Simulation summary

crystal & symmetry & system & method & remark & defect formation energy [eV] \\
\hline
cubic Mo1 Rh7 & Fm$\bar{3}$m & V$_{Mo}^{0}$ defect, 32-atom simulation cell, Mo-rich chemical potentials & DFT (PBEsol) & - & 1.70 \\
orthorhombic As1 In4 P3 & Pmm2 & V$_{In}^{0}$ defect (next to 2 As and 2 P), vs. pure elements, 32 atoms/cell & DFT (PBEsol) & - & 3.80 \\
Gd2Si2O7 & P21/c & neutral Gd vacancy, site 4e at 0.03 0.11 0.36, Gd-rich & DFT (r2SCAN) & - & 13.87 \\
In7AlP7As & Pm & neutral In vacancy (site 4 of 7), 32-atom cell, from the pure elements & DFT (PBEsol) & doubtful & 4.04 \\
tetragonal Ag2 Ni1 Zn5 & I4/mmm & V$_{Zn}^{0}$ defect (13-fold site), vs. pure elements, 32 atoms/cell & DFT (PBEsol) & - & 0.17 \\
rhombohedral Bi1 Ir3 O14 Pb3 Rh1 & R$\bar{3}$m & V$_{O}^{0}$ defect, O-rich growth conditions & DFT (r2SCAN) & - & 0.37 \\
trigonal Cs1 K2 O8 P2 Sc1 & P$\bar{3}$m1 & H$_{i}^{0}$ defect, vs. pure elements, 28 atoms/cell & DFT-LDA & doubtful: it includes the strain energy of another functional's geometry & 2.29 \\
trigonal Fe8 Mo3 Ru1 & P3m1 & V$_{Mo}^{0}$ defect (next to 12 Fe and 4 Mo), vs. pure elements, 36 atoms/cell & r²SCAN+rVV10 & doubtful: it includes the strain energy of another functional's geometry & 3.35 \\
triclinic Ge1 P2 Se3 Y6 & P$\bar{1}$ & V$_{P}^{0}$ defect, vs. pure elements, 36 atoms/cell & PET-OMat-S (machine-learned potential) & - & 4.00 \\
rhombohedral F6 Ir1 Li1 & R$\bar{3}$ & V$_{Ir}^{0}$ defect, vs. pure elements, 32 atoms/cell & r²SCAN+rVV10 & - & 13.96 \\
cubic Mn1 Mo1 Nb1 Ta1 & F$\bar{4}$3m & V$_{Mn}^{0}$ defect, vs. pure elements, 32 atoms/cell & DFT (PBEsol) & - & 3.10 \\
hexagonal Al3 Ni1 Y10 & P6$_3$/mmc & V$_{Al}^{0}$ defect, Al-rich growth conditions & DFT (r2SCAN) & - & 1.76 \\